DFT results

Crystal	Space group	Functional	Result
beryllium bromide BeBr2	No. 72	r2SCAN	mean ε∞ 3.00; average total dielectric constant (electronic + ionic) 4.0; average polar optical phonon energy ħω_po 66 meV; mean energy of the phonon modes ⟨Eph⟩ 28 meV
zinc zirconium oxide ZnZrO3	No. 167	r2SCAN	mean ε∞ 4.57
silver aluminum oxide AgAlO2	No. 160	r2SCAN	mean ε∞ 5.10
zirconium sulfide ZrS3	No. 11	r2SCAN	mean ε∞ 7.00; average total dielectric constant (electronic + ionic) 10.1; average polar optical phonon energy ħω_po 39 meV; mean energy of the phonon modes ⟨Eph⟩ 30 meV